formula  symmetry  case  functional  remark  result
BaAg2Ga  R-3m  -  r²SCAN  -  fraction of daylight transmitted by a 10-nm-thick film 51 %; hyperbolic bandwidth 0.00 eV; mean imaginary dielectric constant ε₂ due to interband transitions at wavelengths of 800 to 2500 nm 24
Hf$_2$TiSiO$_8$  Cmm2, no. 35  -2% isotropic strain within the (001) plane  GGA-PBEsol  without LO-TO splitting  highest optical phonon frequency at Γ 875 cm⁻¹
Sb$_2$SeS$_2$  Pnma, no. 62  holes  r2SCAN with spin–orbit coupling  The undoped crystal's own electrons and holes change the coefficient by 10 μV/K or more up to 10¹⁸ per cm³ at 600 K and up to 10¹⁹ at 900 K, and the second set's often at heavier doping and lower temperature too. Those values, of which some even have their sign reversed, hang on the gap, and on giving electrons and holes the same relaxation time. r2SCAN usually makes a gap too narrow. HSE06 gives these bands a gap of 0.73 eV  maximum S²σ/τ at 300 K 11 ×10¹⁰ W/(m K² s); maximum S²σ/τ at 600 K 30 ×10¹⁰ W/(m K² s); maximum S²σ/τ at 900 K 50 ×10¹⁰ W/(m K² s)
LiGa(NH$_2$)$_4$  P2$_1$, no. 4  -  r2SCAN+rVV10  -  mean Li on-site force constant 78 N/m; mean Ga on-site force constant 357 N/m; mean N on-site force constant 599 N/m; mean H on-site force constant 261 N/m
CdZn$_2$S$_3$  Cc, no. 9  -  r²SCAN  -  calculated minimum vertical gap between the valence and conduction bands 2.18 eV
LaCo$_2$B$_2$N  I4/mmm, no. 139  -  r²SCAN  -  mean Bader charge on lanthanum atoms 1.67 e; mean Bader charge on cobalt atoms -0.14 e; mean Bader charge on boron atoms 0.37 e; mean Bader charge on nitrogen atoms -2.14 e
face-centered cubic Ag (110)/mullite-type Bi$_2$Al$_4$O$_9$ (100)  -  -  r2SCAN+rVV10  -  shortest nearest-neighbor distance across the interface 2.35 angstrom; interface dipole potential 1.08 eV
Li$_7$TaO$_6$  R3, no. 146  Ta on the Li site, Wyck. 3a, frac. coords. 0 0 0, most defect-favoring growth limit  r2SCAN with HSE06 band edges  -  energy of formation for net charge +4 with the electron chemical potential at the VBM -11.01 eV; energy of formation for net charge +3 with the electron chemical potential at the VBM -7.72 eV; energy of formation for net charge +2 with the electron chemical potential at the VBM -4.08 eV; energy of formation for net charge 0 with the electron chemical potential at the VBM 4.89 eV; energy of formation for net charge -1 with the electron chemical potential at the VBM 9.92 eV
hexagonal MnAs (10$\bar{1}$0)/orthorhombic Ta$_3$S$_2$ (010)  -  -  r2SCAN+rVV10  -  interface separation energy 0.50 J/m^2; shortest nearest-neighbor distance across the interface 2.45 angstrom; work function difference (MnAs minus Ta$_3$S$_2$) -0.04 eV
Np3S5  Pnma  -  r²SCAN  -  hole effective mass along b 0.75 m_0; m$_h$* along c 11 m_0
Ca2ScSbO6  P21/c  Si on Sb's site, in the growth that favours it most  r2SCAN with HSE06 band edges  further charges may be stable  energy of formation for net charge 0 with the electron chemical potential at the VBM 2.78 eV; energy of formation for net charge -1 with the electron chemical potential at the VBM 4.38 eV
Mg$_2$CrIr$_5$B$_2$ (001)  P4/mbm, no. 127  outermost layer Mg$_{0.5}$CrB$_{0.5}$ (out of Mg$_2$CrB$_2$), subsurface 5 Ir  r²SCAN  -  WF 4.08 eV
HfO$_2$  Pca2$_1$, no. 29  substitutional Cr impurity at the Hf site  r2SCAN with HSE06 band edges  -  emission linewidth at 300 K for electron capture by the 0 charge state 0.73 eV
NaLaCl$_4$  C2/c, no. 15  -  r2SCAN+rVV10  -  ΔE(VB1–VB2) 0.01 eV
BiZnVO$_5$  P2$_1$/c, no. 14  -  r²SCAN  -  formation energy from the elements -1.99 eV/atom
Mg$_2$TeS  P3m1, no. 156  native Te interstitial  r2SCAN+rVV10 with HSE06 band edges  -  double donor level (+2/+1) above E$_v$ 0.00 eV; double donor level (+2/+1) below E$_c$ 2.40 eV; donor level (+1/0) above E$_v$ 0.05 eV; donor level (+1/0) below E$_c$ 2.35 eV
VPd3  Pm-3m  La substituting for V, 1 in 8  r²SCAN  -  lattice parameter a 3.920 angstrom; average distance from the dopant site to its 12 nearest neighbors 2.884 angstrom
C$_4$H$_8$N$_2$O$_5$  P2$_1$/c, no. 14  -  r2SCAN+rVV10  -  calculated band gap 4.29 eV
Ca$_3$Au$_2$Sn  P4/mmm, no. 123  -  r²SCAN  -  Ca 3d partial density of states at the Fermi level per eV per Ca atom 0.39; Au 5d partial density of states at the Fermi level per eV per Au atom 0.037; Sn 5s partial density of states at the Fermi level per eV per Sn atom 0.035; Sn 5p partial density of states at the Fermi level per eV per Sn atom 0.38
Cu$_2$BeSiTe$_4$  I$\bar{4}$2m, no. 121  -  r2SCAN with spin–orbit coupling  The undoped crystal's own electrons and holes change the coefficient by 10 μV/K or more up to 10¹⁸ per cm³ at 300 K, up to 10¹⁹ at 600 K and up to 10²⁰ at 900 K, and the second set's often at heavier doping and lower temperature too. Those values, of which some even have their sign reversed, hang on the gap, and on giving electrons and holes the same relaxation time. r2SCAN usually makes a gap too narrow. HSE06 gives these bands a gap of 0.64 eV  Seebeck coefficient S of the undoped material at 300 K -49 μV/K; Seebeck coefficient S of the undoped material at 600 K -43 μV/K; Seebeck coefficient S of the undoped material at 900 K -22 μV/K
AgAlSeS  Cc, no. 9  conduction-band electrons  r2SCAN with spin–orbit coupling  -  thermoelectric power at 300 K and a carrier density of 1e+18 cm⁻³ -291 μV/K; thermoelectric power at 300 K and a carrier density of 1e+19 cm⁻³ -119 μV/K; thermoelectric power at 300 K and a carrier density of 1e+20 cm⁻³ -31 μV/K
Sc4CuAg  F-43m  -  r²SCAN  -  Sc 3d partial density of states at the Fermi level per eV per Sc atom 1.12; Cu 3d partial density of states at the Fermi level per eV per Cu atom 0.079; Ag 4d partial density of states at the Fermi level per eV per Ag atom 0.066
paramontroseite VO$_2$  Pnma, no. 62  -  r²SCAN  -  shear modulus of elasticity 60 GPa; E 146 GPa
Ba$_2$AlTaO$_6$  R$\bar{3}$m, no. 166  -  r²SCAN  -  bulk elastic modulus 142 GPa